r²SCAN+rVV10 predicts that La2ZrTe4Se [Pnma] has a unit-cell volume of 936.3 Å³ and a number of atoms in the cell of 32.
PET-OMat-S (machine-learned potential) predicts that BaPt₂In [R3̄m] has a unit-cell volume (hexagonal axes) of 317.2 Å³, a number of formula units Z of 3 and a volume per atom of 26.43 Å³.
PET-OMAD-S (machine-learned potential) predicts that Pt₄Pd₅Au₃ [Cm] has a unit cell volume (Z = 2) of 365.9 Å³ and a volume per atom of 15.25 Å³.
OFR2 predicts that CaNi₃ [R3̄m] has a cell volume V (hexagonal axes) of 195.7 Å³ and a number of formula units Z of 3.